Simulation summary

SnCrF7 [P2/c]; r²SCAN+U+rVV10; energy relative to competing phases 26 meV per atom
BeSi4O9 [Ccc2]; r2SCAN; energy relative to competing phases 35 meV per atom